Within r2SCAN with HSE06 band edges, Mg replacing Al in Al2CS [I-42d] (growth conditions most conducive to defect formation) (remark: further charges may be stable) is found to have a midgap formation energy of 2.52 eV. LaCo5Al2 [I4/mmm] was studied in DFT-PBEsol, where its formation energy equals -0.07 eV atom⁻¹. Within DFT-r2SCAN, La2Ni4CuB4 [C2/m] is found to have a compression modulus of 139 GPa. Within DFT-r2SCAN, CuGa [C2/m] is found to have a resistivity–mean free path product along the worst axis of 13.6 ×10⁻¹⁶ Ω m². CuZn2 [Cmcm] was studied in DFT-r2SCAN (remark: metallic, and in good metals electrons carry most of the heat), where its B/G equals 2.39, its longitudinal sound velocity equals 4.76 km s⁻¹, its shear wave velocity equals 2.47 km s⁻¹, its Debye sound velocity vD equals 2.76 km s⁻¹, its Debye characteristic temperature equals 350 K and its minimum phonon thermal conductivity equals 0.98 W m⁻¹ K⁻¹. Within r2SCAN with HSE06 band edges, a Se-site vacancy in Ga2GeSe [I-42d] (growth conditions most conducive to defect formation) (remark: further charges may be stable) is found to have an E_form at the VBM (q = +2) of 1.18 eV, an E_form at the VBM (q = +1) of 1.79 eV, an E_form at the VBM (q = 0) of 2.00 eV, an E_form at the VBM (q = -1) of 3.12 eV, an E_form at the VBM (q = -2) of 3.94 eV and an E_form at the VBM (q = -3) of 5.63 eV. Within DFT (LDA), cooperite (platinum(II) sulfide) (+1.5% isotropic strain within the (001) plane) (remark: without LO-TO splitting) is found to have a top zone-centre optical mode of 491 cm^-1. Within DFT-r2SCAN, HgMn(SeCN)4 [I-4] is found to have a spacing between the uppermost valence band and the next one of like spin of 0.03 eV. Sc3In2N5 [Immm] was studied in DFT-PBEsol, where its harmonic average of the effective mass of holes over crystal directions equals 0.530 m_e. Holes in ErNbO4 [C2/c] was studied in DFT-HSE06, where its maximum S²σ/τ at 300 K equals 9.4 ×10¹⁰ W/(m K² s), its maximum S²σ/τ at 600 K equals 25 ×10¹⁰ W/(m K² s) and its maximum S²σ/τ at 900 K equals 34 ×10¹⁰ W/(m K² s). InGeTaS5 [P-1] was studied in DFT-r2SCAN, where its energy above the hull (EAH) equals 97 meV per atom, its E_coh equals 4.33 eV atom⁻¹, its ρ_calc equals 4.45 g/cc and its formation energy E_f calculated with spin–orbit coupling (SOC) equals -0.703 eV atom⁻¹. Within rev-vdW-DF2, Sc2RuNi [Fm-3m] is found to have a D(E) averaged from about 0.2 eV below to about 0.2 eV above EF of 0.448 states/eV per atom and a ⟨vF⟩ of 4.232 10⁵ m/s. Within GFN1-xTB (tight binding), SiGe4C [P3m1] (ε_[1-100] = +0.75%, uniaxial) is found to have a D(E) averaged from about 0.2 eV below to about 0.2 eV above EF of 0.116 states/eV per atom, an elastic strain energy of -0.048 meV per atom and an axial stress under uniaxial loading (tensile positive) of -0.125 GPa. Within DFT-r2SCAN, Na2MgB4N4H20 [I41/a] is found to have a shear elastic modulus of 6.6 GPa, a Young's modulus E of 17.5 GPa, a Poisson's ratio of 0.33, a ρ_calc of 1.17 g/cc, a modulus of hydrostatic compression of 16.9 GPa and a universal anisotropy factor AU of 0.59. ZrTiGa2 [P4/mmm] was studied in DFT-r2SCAN, where its resistivity–mean free path product along the worst axis equals 17.0 ×10⁻¹⁶ Ω m². Within DFT-r2SCAN, LaCu5Au7 [Imm2] is found to have an absorptive part ε2 of the interband dielectric function averaged from 800 to 2500 nm of 56. Mn2Co2RhIrAl2 [P-4m2] was studied in DFT-r2SCAN, where its plasma energy ħω_p equals 2.30 eV, its Fermi-surface rms average of vF equals 2.22 ×10⁵ m/s, its figure of merit ρ0λ equals 24.9 ×10⁻¹⁶ Ω m², its ωp,min equals 2.30 eV, its ħω_p (max) equals 2.32 eV and its electrical resistivity times electron mean free path (ρ·λ) for transport along the best axis equals 24.8 ×10⁻¹⁶ Ω m². the (001) wolframite-type gallium tantalate surface (9.9 Å thin film) was studied in DFT-HSE06, where its valence band maximum below the vacuum level equals 8.01 eV. Within r2SCAN+rVV10, filled skutterudite CeRu4Sb12 is found to have a formation energy of -0.39 eV atom⁻¹. Na2LaTmTe4 [P2/m] was studied in DFT-HSE06 (remark: 4f levels left out), where its theoretical band-gap energy equals 1.90 eV. Within r2SCAN+rVV10, cubic ZnTe(100) covered by orthorhombic perovskite BaTiO3(100) is found to have a shortest nearest-neighbour distance across the interface of 3.24 Å. ScY3Ag2 [P4/mmm] was studied in AM05, where its formation energy equals -0.19 eV atom⁻¹. BaSr3Sn4O12 [Pm] was studied in DFT-r2SCAN, where its nearest-neighbour bond length d(Sn–O) equals 2.05 Å, its nearest-neighbour bond length d(Sr–O) equals 2.54 Å and its nearest-neighbour bond length d(Ba–O) equals 2.67 Å. TiMo3 [Fm-3m] (+2% isotropic strain within the (111) plane) was studied in DFT-PBEsol, where its cell volume per atom equals 15.5 Å3/atom. Within r2SCAN shifted to the HSE06 gap, Ni2InSeS2 [Cc] is found to have a n∞ of 3.69, an electronic dielectric constant of 13.6, an index of refraction n for 589 nm light of 3.50, a double refraction at long wavelengths of 0.522, a Δn at 589 nm of 0.603 and a direct absorption edge (α = 1 μm⁻¹) of 1.48 eV. Interstitial Ta in monoclinic HfO2 [P21/c] was studied in r2SCAN with HSE06 band edges, where its ZPL (h⁺ capture at q = +3) equals 2.96 eV, its relaxation energy for hole capture in charge state +3 equals 1.04 eV, its peak photon energy emitted if hole capture by the +3 charge state is radiative equals 1.92 eV and its emission bandwidth at 300 K for hole capture by a center of charge +3 equals 0.65 eV. BaPtIrGa2 [I-4m2] was studied in DFT-r2SCAN, where its ρ_calc equals 10.50 g/cc, its mean nearest-neighbour distance equals 2.680 Å, its a-axis lattice constant equals 4.300 Å, its unit cell dimension c equals 11.36 Å and its average Ga-site bond length (4 nearest neighbors) equals 2.494 Å. Y2ZrCo [Pnma] was studied in DFT-r2SCAN, where its density of states at the Fermi energy equals 1.08 per eV per atom. Within r2SCAN+rVV10, C18H14BrNO2S [P-1] is found to have a formation energy of -0.08 eV atom⁻¹. Within DFT-r2SCAN, Co3IrPt4 [Pmma] is found to have a Fermi-level DOS projected onto Co 3d orbitals (per eV per Co atom) of 0.92, a Fermi-level DOS projected onto Ir 5d orbitals (per eV per Ir atom) of 1.22 and a Fermi-level DOS projected onto Pt 5d orbitals (per eV per Pt atom) of 0.44. Within DFT-r2SCAN, Sr2MgSb2 [Cmc21] is found to have an electron effective mass of 0.31 m_e. Interstitial H in Bi6ZnO7(PO4)2 [C2] was studied in DD-RSH-CAM, where its (+/-) defect level above the top of the valence band equals 4.02 eV and its (+/-) defect level below the bottom of the conduction band equals 0.96 eV.